Compound	Space group	Case	Functional	Remark	Result
C4H16In2N2Sb2Se7	C2/c, no. 15	-	r2SCAN+rVV10	-	energy above hull 27 meV/atom; cohesive energy 3.57 eV/atom; density 3.62 g/cm³; formation energy with spin-orbit coupling -0.311 eV/atom
Sr3CaCoO6	R-3c, no. 167	-	r2SCAN+U	-	rms displacement along one axis at 298 K (Sr) 0.074 Å; rms displacement along one axis at 298 K (Ca) 0.071 Å; rms displacement along one axis at 298 K (Co) 0.057 Å; rms displacement along one axis at 298 K (O) 0.079 Å
TlCeNbO5	C2/c, no. 15	-	r²SCAN	-	energy above hull 101 meV/atom; cohesive energy 6.08 eV/atom; density 5.87 g/cm³; formation energy with spin-orbit coupling -2.725 eV/atom
RuBi4I2	I4/m, no. 87	conduction electrons	r2SCAN + SOC	The undoped crystal's own electrons and holes change the coefficient by 10 μV/K or more up to 10¹⁸ per cm³ at 600 K and up to 10¹⁹ at 900 K, and the second set's often at heavier doping and lower temperature too. Those values hang on the gap, and on giving electrons and holes the same relaxation time. r2SCAN usually makes a gap too narrow. HSE06 gives these bands a gap of 0.83 eV	highest power factor over relaxation time (300 K) 9.0 ×10¹⁰ W/(m K² s); highest power factor over relaxation time (600 K) 20 ×10¹⁰ W/(m K² s); highest power factor over relaxation time (900 K) 28 ×10¹⁰ W/(m K² s)
Sc6MnSn2	P-62m, no. 189	-	r²SCAN	-	net magnetic moment 0.03 μB per atom
TiAu3In2	P4/mmm, no. 123	-	TM	doubtful: it includes the strain energy of another functional's geometry	formation energy -0.24 eV per atom
KMgBi	P4/nmm	-	r2SCAN+rVV10	-	rms displacement along one axis at 298 K (K) 0.152 Å; rms displacement along one axis at 298 K (Mg) 0.124 Å; rms displacement along one axis at 298 K (Bi) 0.115 Å
Cd5OS4	P21, no. 4	(001)-oriented surface	r2SCAN+rVV10	-	surface energy 0.58 J/m²
NbSe2	Fmm2, no. 42	-	rVV10	-	density of states within about 0.2 eV of the Fermi level 0.991 states/eV per atom; mean Fermi velocity 2.259 10⁵ m/s
Sr2VO(PO4)2	Cc	-	r2SCAN+U	-	elastic constant (C46) 0.2 GPa
V6RuGa	Pm-3, no. 200	-	r²SCAN	-	elastic constant (C11) 372 GPa; elastic constant (C12) 132 GPa; elastic constant (C44) 75.8 GPa
ordered Sc4Al0.5In0.5BiN2	Imm2, no. 44	-	r²SCAN	-	longest distance from In to its first shell of neighbours 3.338 Å
ScCo4Si2	P42/mnm, no. 136	-	r²SCAN	-	quadrupole coupling size (Co) 14.7 MHz; highest NQR line (Co) 3.12 MHz; field gradient Vzz (Si) -1.58 ×10²¹ V/m²; field gradient's asymmetry (Si) 0.65
RbBa2V2F11	I4/mmm	-	HSE	-	calculated band gap 3.56 eV
Rh2SeSBr2	Cm, no. 8	-	r2SCAN+rVV10 shifted to the HSE06 gap	-	calculated onset above band gap 0.27 eV; onset of direct absorption at 10 per μm 2.44 eV; direct absorption at 589 nm 2.0 per μm; efficiency of an ideal solar cell 0.5 μm thick by direct absorption 20.0 %
KCo2SbCl8	R-3, no. 148	-	r2SCAN+U+rVV10	-	sizes of spin moments (with spin-orbit coupling, Co) 2.54 μB